Calculated properties

compound; space group; method; aggregate compressional wave velocity V_P [km s⁻¹]; aggregate shear-wave velocity V_S [km s⁻¹]; θ_D from the mean sound velocity [K]
Mg2SiGeAs4; No. 82; DFT-LDA; 4.982; 2.616; 304.9
FeCo2Pd; No. 99; DFT (PBEsol); 5.895; 3.085; 451.2